Crystal & Symmetry & Functional & Result \\
\hline
Ti$_3$IrSi$_4$ & Pm & PET-MAD-S 1.6 (machine-learned potential) & unit cell volume (8 atoms) 115.0 Å³ \\
Ti$_6$SiSn$_2$ & P$\bar{6}$2m & HSE12s & unit cell volume (Z = 1) 158.7 Å³ \\
Ca$_4$LaO(BO$_3$)$_3$ & Cm & optB88-vdW & cell volume V 466.2 Å³; number of atoms in the cell 36 \\
CdHfO3 & R-3 & MACE-MPA-0 (machine-learned potential) & conventional cell volume (hexagonal axes) 405.9 Å³; number of formula units Z 6 \\